r²SCAN gives orthorhombic Ca2CuIn3 in No. 25 an average volume per atom of 24.8 Å3/atom.